Calculated properties

lithium fluorosulfonate (LiSO₃F) in C2/m, (001) biaxial strain, ε = +1.5% by rVV10 → wavenumber of the lowest-lying optical phonon at the Brillouin zone centre (negative if imaginary) 21.44 cm⁻¹
V₃ICl₇ in P3m1 by r²SCAN+U+rVV10 → ΔE_f -1.39 eV per atom
Sb₃AsSe₆ in P2₁/m by HSE06+D3 → computed E_g^dir 0.552 eV
Sc₃Cu₄Ga₂ in C2/m by r2SCAN meta-GGA (remark: metallic, and in good metals electrons carry most of the heat) → Pugh's ductility index (B/G) 1.96, longitudinal wave velocity 5.33 km/s, v_t 2.94 km/s, average sound speed v_avg 3.27 km/s, Debye temperature (Θ_D) 386 K, minimal lattice thermal conductivity (k_min) 0.98 W/(m·K)
Hf₄GaC₂As in P6̄m2 by r2SCAN meta-GGA (remark: metallic, and in good metals electrons carry most of the heat) → Pugh's ductility index (B/G) 1.51, longitudinal wave velocity 5.15 km/s, v_t 3.05 km/s, average sound speed v_avg 3.38 km/s, Debye temperature (Θ_D) 399 K, minimal lattice thermal conductivity (k_min) 0.99 W/(m·K)
La2Pt3AgAl4 in P-4m2 by r2SCAN meta-GGA → La 5d PDOS at E_F (states/eV/La atom) 1.05, La 4f PDOS at E_F (states/eV/La atom) 0.099, Pt 5d PDOS at E_F (states/eV/Pt atom) 0.29, Ag 4d PDOS at E_F (states/eV/Ag atom) 0.088, Al 3p PDOS at E_F (states/eV/Al atom) 0.68
Cu2HgGeSeS3 in Cm, at 300 K by r2SCAN meta-GGA → κ_ph 1.5 W/(m·K), phonon thermal conductivity of the isotopically pure crystal 1.5 W/(m·K), κ_ph with boundary scattering for 100 nm grains 0.97 W/(m·K), phonon thermal diffusivity D_ph 0.83 mm²/s, C_V 1.85 MJ/(m³ K), heat-capacity-weighted phonon–phonon linewidth in per cent of frequency 3.7
YRhO₃ in C2/c by r2SCAN meta-GGA → electron effective mass m* 2.50 m0
MoSiC₂ in P1, neutral Si on the Mo site (SiMo) (site 1 of 3), supercell of 24 atoms by OFR2 → near-Fermi-level density of states (DOS, window half-width ≈ 0.4 eV) 0.328 states/eV per atom
FeN2F2 in C2/m by r²SCAN+rVV10 → a-axis hole effective mass 41 m0
ferroelectric LiTaO3 in R3c by GW (G0W0 from PBE) → computed E_g 5.44 eV [lab value: band gap 4.7 eV]
amorphous Hf66Zr34 oxide by r²SCAN+rVV10 (remark: a learned potential made the glass) → amorphous limit of thermal conductivity (Cahill–Pohl) at room temperature 0.93 W/(m·K), Cahill-Pohl minimum thermal conductivity at high temperature 1.0 W/(m·K), longitudinal wave velocity 4.99 km/s, transverse sound velocity 2.56 km/s
Y₃RhIr₂Al₂Sn in Amm2 by r2SCAN meta-GGA → shortest Rh–Al bond length 2.63 Å, shortest Ir–Al bond length 2.70 Å, shortest Rh–Sn bond length 2.74 Å, shortest Y–Rh bond length 2.84 Å, shortest Y–Ir bond length 2.89 Å
La₁₂InGa₅ in Immm by r2SCAN meta-GGA → shortest Ga–Ga bond length 2.59 Å, shortest La–Ga bond length 3.07 Å, shortest La–In bond length 3.56 Å
Sc5MnCo6 in Immm by r2SCAN meta-GGA → magnetization 0.37 T, spin polarisation at the Fermi level 10 %
La4Rh in I41/amd by r2SCAN meta-GGA → ΔE_f -0.39 eV per atom